DFT results

Measurements on CaFeSi2O6 (C2/c) find a formation enthalpy of -2839.9 kJ/mol (hedenbergite, 298.15 K). CaFeSi<sub>2</sub>O<sub>6</sub> (#15) was studied in PBE, where its formation enthalpy equals -2.49 eV atom⁻¹.

Within r2SCAN, Ca<sub>2</sub>MgPd<sub>2</sub>Ga<sub>5</sub> (#127) is found to have a formation enthalpy of -0.54 eV atom⁻¹.

TaCo4Ti5 (P4/mmm) was studied in SevenNet-0 (machine-learned potential) (remark: doubtful: it relaxed to a cell whose proportions differ from the given one's by over 8%), where its formation enthalpy equals -0.37 eV atom⁻¹.

Within r2SCAN, LiCu<sub>3</sub>Ga<sub>4</sub>S<sub>8</sub> (#81) is found to have a formation enthalpy of -0.83 eV atom⁻¹.